DFT results

With r2SCAN+rVV10, we obtain for LiTa₄C₁₄S₈ (P3, no. 143) a magnetic moment of 0.00 μB per formula unit.
With r²SCAN, we obtain for SrIr₂Pt₂Si₄ (P4₂mc, no. 105) a total magnetic moment of 0.00 μB per formula unit.
Calculations on VMoSe₃Te (P3m1, no. 156) with LDA yield a total magnetic moment per formula unit of 0.76 μ_B.
Calculations on W₃O₅ (C2/m, no. 12) with r²SCAN yield a net moment of 0.00 μB/formula unit.
With r²SCAN, we obtain for Ba3ScRu2O9 (P-3m1) a total magnetic moment of 0.00 μB/formula unit.
With r²SCAN, we obtain for HfNbIr₂Si₂ (P2₁/m, no. 11) a magnetic moment per formula unit of 0.00 μB.
With r2SCAN+U, we obtain for CaNi14FeO16 (Cmmm) a magnetic moment of 4.00 μB/formula unit.
With WC, we obtain for BeMnTe₂ (I-42d, no. 122) (remark: not the ground state) a net magnetic moment of 4.99 μB per formula unit.
Calculations on Fe₂Pd₆Ag (C2/m, no. 12) with GGA-PBEsol yield a total spin moment of 7.80 μB/formula unit.
Calculations on LuI3 (P63/mmc) with r2SCAN+D4 yield a magnetic moment per formula unit of 0.00 μB.
Calculations on ScBe2C2 (P-3m1) with r²SCAN yield a magnetic moment per formula unit of 0.00 μB.
With r²SCAN, we obtain for Sc₂Zr₃Pt₃ (P6₃/mcm, no. 193) a magnetic moment of 0.00 μB/formula unit.
Calculations on CdZn₂Be₂S₅ (C2, no. 5) with r²SCAN yield a net moment per formula unit of 0.00 μB.
Calculations on HfMo4Ge3 (Ima2) with GGA-PBE yield a total magnetic moment per formula unit of 0.00 μB.
With r²SCAN, we obtain for Zr₃Ru (P4/mmm, no. 123) a magnetic moment per formula unit of 0.00 μB.
Calculations on CaZrSb (P4/nmm) with r²SCAN yield a net magnetic moment of 0.00 μB/formula unit.
Calculations on brandtite Ca₂Mn(AsO₄)₂·2H₂O with r2SCAN+U yield a net magnetic moment of 0.00 μB per formula unit.
With r²SCAN, we obtain for PtNi5 (P4/mmm) a total magnetic moment of 4.06 μB per formula unit.
Calculations on boron carbide (B₄C) (C2, no. 5) with r2SCAN+rVV10 yield a magnetic moment per formula unit of 0.00 μB.
Calculations on Na3MnSc2S6 (C2/m) with r²SCAN yield a magnetic moment of 4.00 μB/formula unit.
Calculations on Eu₂ZnGe₂OS₆ (P-42₁m, no. 113) with r2SCAN+D4 yield a magnetic moment of 14.00 μB per formula unit.
With GGA-PBE, we obtain for iridium monoboride (IrB) (P-6m2, no. 187) a magnetic moment of 0.00 μB/formula unit.
Calculations on Ba₅Ca₃ (P4/mmm, no. 123) with r²SCAN yield a magnetic moment of 0.34 μB/formula unit.
With r²SCAN, we obtain for Mn₄Ni₄SnAs₃ (Pm, no. 6) a net magnetic moment of 15.20 μB per formula unit.
With r2SCAN+rVV10, we obtain for indium titanate (In₂TiO₅) (Pnma, no. 62) a total magnetic moment of 0.00 μB per formula unit.
With r²SCAN, we obtain for Co₂ZrIn (Fm-3m, no. 225) a total magnetic moment of 0.00 μB per formula unit.
With r²SCAN, we obtain for thallium metavanadate (TlVO₃) (Pbcm, no. 57) a total magnetic moment per formula unit of 0.00 μ_B.
With rev-vdW-DF2, we obtain for rhombohedral antimony telluride (R-3m, no. 166) a magnetic moment of 0.00 μB/formula unit.
Calculations on Cs₂LiVI₆ (C2/m, no. 12) with r2SCAN+U+rVV10 yield a net moment per formula unit of 0.00 μB.
Calculations on ZrZn₅ (P6/mmm, no. 191) with r²SCAN yield a magnetic moment of 0.00 μB/formula unit.
With r2SCAN+rVV10, we obtain for PbO-type iron selenide a total magnetic moment of 0.00 μB/formula unit.
With r2SCAN+rVV10, we obtain for manganese disulfide (MnS₂) (R-3m, no. 166) (remark: other calculations of this phase find no net moment) a magnetic moment of 3.00 μB/formula unit.